[r2SCAN+rVV10] Pd1 Te1 Tl1 [C2/m]: convex hull distance ΔE_hull = 30 meV per atom, energy of cohesion = 3.43 eV per atom, density of states at the Fermi level = 0.27 per eV per atom, bare electronic specific heat coefficient γ = 1.92 mJ/(mol K²), calculated density = 9.07 g/cm3, SOC-corrected formation energy = -0.306 eV per atom
[r2SCAN, harmonic, at constant volume] cubic ZrOS: molar heat capacity at constant volume at 298 K (harmonic, r²SCAN) = 61.5 J/(mol K)
[PBEsol+DMFT] C2 Ta1 Ti1 [R3m]: γel = 4.688 mJ/(mol K²)
[DFT-r2SCAN] Ag1 Ba1 Sb1 [P-6m2]: softest optical mode frequency at q = 0 (negative if unstable) = 67.08 cm⁻¹, average linear thermal expansion coefficient at 300 K = 15.59 ppm/°C, linear thermal expansion coefficient perpendicular to the c axis at 300 K = 13.04 ppm/°C, c-axis coefficient of thermal expansion (CTE) at 300 K = 20.70 ppm/°C, Grüneisen parameter at 300 K = 1.552, Cp(300 K) = 75.27 J/(mol K)
[DFT-r2SCAN] Ca1 Rh3 Si7 [R-3c]: convex hull distance ΔE_hull = 15 meV per atom, energy of cohesion = 5.26 eV per atom, density of states at the Fermi level = 0.23 per eV per atom, bare electronic specific heat coefficient γ = 6.1 mJ/(mol K²), calculated density = 5.47 g/cm3
[PBEsol+DMFT] Ba1 Co1 P2 V1 [I-4m2]: γel = 24.070 mJ/(mol K²)
[PBEsol+DMFT] Se4 Ti3 [C2/m], [001] axis strained uniaxially by +1.5%: γel = 22.253 mJ/(mol K²)
[r2SCAN+rVV10] Ce2 Se6 Tl3 V1 [C2/m]: convex hull distance ΔE_hull = 48 meV per atom, energy of cohesion = 4.34 eV per atom, density of states at the Fermi level = 1.05 per eV per atom, bare electronic specific heat coefficient γ = 29.6 mJ/(mol K²), calculated density = 6.97 g/cm3, SOC-corrected formation energy = -1.234 eV per atom